Computed values

We ran HSE06 on CrB-type YGe (Cmcm) and found that its unit-cell volume is 181.2 Å³ and its number of formula units Z is 4. When Sn$_2$Ag$_2$Ca$_3$As$_4$ (P$\bar{3}$m1) is calculated with rev-vdW-DF2, the unit-cell volume (11 atoms) is 278.8 Å³. We ran r2SCAN on CrNaTe$_2$ (P$\bar{3}$m1) and found that its unit-cell volume (Z = 1) is 105.5 Å³. We ran PBE on Be$_{10}$Ce$_2$C$_7$ (I4/mmm) and found that its unit-cell volume is 321.1 Å³ and its number of atoms in the cell is 38. We ran r2SCAN+D3(BJ) on Al$_4$CuIr$_2$Mo (P4mm) and found that its unit-cell volume is 108.1 Å³, its number of atoms in the cell is 8 and its volume per atom is 13.51 Å³. We ran Stillinger-Weber (force field) on Zn$_5$S$_3$SeTe (C222) and found that its unit-cell volume (40 atoms) is 884.8 Å³. When Zr$_2$HfN (Cmc2$_1$) is calculated with r2SCAN, the unit-cell volume (16 atoms) is 286.4 Å³ and the volume per atom is 17.90 Å³. We ran LAK on BeNaP (P4/nmm) and found that its unit-cell volume is 92.39 Å³ and its number of formula units Z is 2. We ran r2SCAN+rVV10 on Cs$_2$Te$_3$ (Cmc2$_1$) and found that its unit-cell volume is 895.8 Å³, its number of atoms in the cell is 20 and its volume per atom is 44.79 Å³. When Ti$_2$GeSi$_3$ (C222$_1$) is calculated with PBEsol, the unit-cell volume is 341.0 Å³, the number of formula units Z is 4 and the volume per atom is 14.21 Å³. When RuVSi (F$\bar{4}$3m) is calculated with WC, the unit-cell volume is 182.0 Å³ and the number of formula units Z is 4. When Th$_3$Si$_2$ (P4/mbm) is calculated with HSE06, the unit-cell volume (Z = 2) is 258.0 Å³.